formula, symmetry, method, net magnetization [μB/atom]
Ga5RuO4, "P4/mmm, tetragonal", r2SCAN meta-GGA, 0.00